Computed values

[r2SCAN] Co2Ni7 in P-31m (remark: 66% if the elements aren't told apart): share of the equilibrium shape on its main form of face = 44 %